First-principles data

We ran r²SCAN on V8Ru3Pd (space group P4/mmm) and found that its largest atomic moment is 0.87 μB, its magnetisation is 0.19 T and its size of the spin polarisation at Fermi level is 13 %.